First-principles data

Calculations on a zinc antisite on the tellurium site in BeZn3Te4 in #215 with HSE yield a double donor level (+1/+2) above E_v of 0.76 eV, a double donor level (+1/+2) below E_c of 2.01 eV, a donor level (0/+1) above E_v of 0.94 eV, a donor ionization energy (0/+1) of 1.83 eV, an acceptor ionization energy (−1/0) of 1.50 eV and an acceptor level (−1/0) below E_c of 1.27 eV.